r²SCAN run on Sc7Cu2Te2 in Imm2 finished: magnetic moment = 1.80 μB per formula unit
r²SCAN run on β-K3AlF6 finished: magnetic moment = 0.00 μB per formula unit
r²SCAN run on VCrAlC in P-3m1 finished: magnetic moment = 0.00 μB per formula unit
r2SCAN+rVV10 run on Rb3InBi2 in Ibam finished: magnetic moment = 0.00 μB per formula unit
GGA-PBEsol run on Ba2UCoO6 in Fm-3m, #225 (remark: other calculations of this phase find no net moment) finished: magnetic moment = 3.0 μB per formula unit
r²SCAN run on Fe5Co4Ge in R-3m finished: magnetic moment = 20.05 μB per formula unit